Calculated properties

With DFT-r2SCAN, we obtain for amorphous Nb70Si30 (remark: a learned potential made the glass) a N(E_F) of 0.61 per eV per atom and a γ_band of 1.7 ×10⁻⁴ k_B/K per atom.
With PBEsol+DMFT, we obtain for the (100) surface of Rh8Pd (I4/mmm) (8.0 Å film) a γ of 48.924 mJ/(mol K²).
With r2SCAN+U, we obtain for VAlInF6 (P312, trigonal) a vibrational entropy at 50 K of 34.2 J/(mol K), a vibrational entropy at 100 K of 81.0 J/(mol K), a vibrational entropy at 200 K of 164.7 J/(mol K), a vibrational entropy at 298 K of 232.2 J/(mol K), a vibrational entropy at 600 K of 373.5 J/(mol K) and a vibrational entropy at 1000 K of 484.2 J/(mol K).
With DFT-r2SCAN, we obtain for Rh3Ga2S2 (R-3m) an energy above the convex hull of 156 meV atom⁻¹, a cohesive energy of the solid of 4.52 eV per atom, a N(E_F) of 0.46 per eV per atom, a bare Sommerfeld coefficient of 7.49 mJ/(mol K²) and a ρ of 7.62 g cm⁻³.